formula; symmetry; system; method; remark; result
ZnSnGe₂O₆; C2/c, #15; -; r²SCAN; -; "principal component of the electric field gradient at the germanium site -6.40 ×10²¹ V/m²; η_Q(Ge) 0.76; unsigned quadrupole coupling constant (QCC) of Ge 30.3 MHz; highest-frequency Ge NQR line 4.81 MHz"
La₈NiIr₃Au₄; R3̄m, #166; -; r²SCAN; -; "ħω_p 3.28 eV; rms band velocity at the Fermi level 4.54 ×10⁵ m/s; product of resistivity and mean free path 23.4 ×10⁻¹⁶ Ω m²; lowest free-carrier plasma energy 3.06 eV; maximum plasma energy ħω_p 3.67 eV; ρ × λ (best axis) 19.4 ×10⁻¹⁶ Ω m²"
delafossite CuAlO₂; R3̄m, #166; H at an interstitial site (Hᵢ); HSE; -; "(0/+1) CTL above the VBM 0.74 eV; (0/+1) CTL below the CBM 2.74 eV; (-1/0) CTL above the VBM 2.27 eV; (-1/0) CTL below the CBM 1.22 eV"
C4H11NO4; Pca21; -; HSE; -; calculated VBM–CBM gap 6.7 eV
ordered Ta₀.₂₅Nb₀.₇₅Mo; Pmmm, #47; uniaxial strain ε = +0.8% along [010]; HSE; -; lowest zone-centre optic mode frequency (negative when imaginary) 92.76 cm-1
Pnma CaZrO3(001) on I-42d CuInS2(110), fit 2; -; -; r2SCAN+rVV10; -; "ideal work of separation (W_sep) 0.997 J m⁻²; minimum atom–atom distance between film and substrate 2.12 Å; interface dipole Δ -0.977 eV"
V₃CrB₄; Pmm2, #25; -; r²SCAN; -; "R(450 nm) 47 %; R(550 nm) 50 %; R(633 nm) 57 %; R(650 nm) 58 %"
P6422 TaSi2(0001) on P3121 AlAsO4(0001); -; -; r2SCAN+rVV10; this method failed a lab check: work of separation; ideal work of separation (W_sep) 1.43 J m⁻²
LaAlO3; I4/mcm; -; r²SCAN; -; ΔE(VB1–VB2) 0.01 eV
NaCdInBr₆; P312, #149; -; r2SCAN+rVV10; -; ΔE(VB1–VB2) 0.00 eV
hexagonal GaN; -; Li–F defect pair (Li_Ga–Fᵢ); HSE; "Li_Ga–F_i can rearrange into a lower defect; F_i can rearrange into a lower defect"; "pair binding energy for Li_Ga⁻¹ + Fᵢ⁰ ⇌ (Li_Ga–Fᵢ)⁻¹ (energy cost of separating the pair) 2.14 eV; pair binding energy for Li_Ga⁻¹ + Fᵢ⁻¹ ⇌ (Li_Ga–Fᵢ)⁻² (energy cost of separating the pair) 0.65 eV; pair binding energy for Li_Ga⁻² + Fᵢ⁻¹ ⇌ (Li_Ga–Fᵢ)⁻³ (energy cost of separating the pair) -0.55 eV"
Hf7P4; C2/m; -; r²SCAN; -; cohesive energy per atom with spin-orbit coupling (SOC) 6.23 eV atom⁻¹
Fe₂Ga₂S₅; P3̄m1, #164; -; r2SCAN+rVV10; -; exfoliation energy per unit area 17.0 meV Å⁻²
Zr3NbCo8; R3m; -; r²SCAN; -; "shear modulus 75.9 GPa; Young's modulus 199 GPa; negative ratio of transverse to axial strain 0.31; ρ 8.46 g/cc; bulk modulus (K) 175 GPa; Ranganathan–Ostoja-Starzewski anisotropy index 0.45"
InAl2BP4; P3m1; -; GGA-PBEsol; -; "lowest zone-centre optic mode frequency (negative when imaginary) 52.44 cm-1; lattice thermal conductivity at 300 K, averaged over x, y and z 5.758 W m-1 K-1; in-plane (⊥ c) lattice thermal conductivity at 300 K 6.054 W m-1 K-1; κ_L,c(300 K) 5.167 W m-1 K-1; lattice thermal conductivity (κ_xx + κ_yy + κ_zz)/3 at 300 K with one isotope per element 5.764 W m-1 K-1"
Ba₂CeNiO₅; Cmc2₁, #36; -; r2SCAN+U; -; "electron effective mass along a 15 mₑ; c-axis electron effective mass 42 mₑ"